corundum-type Mg4Ta2O9 in P-3c1, (0001) surface | DD-RSH-CAM, as a correction to r2SCAN (remark: about 1.7 eV more on a face of like energy) | surface ionisation energy by DD-RSH-CAM: 7.63 eV | surface electron affinity by DD-RSH-CAM: -0.04 eV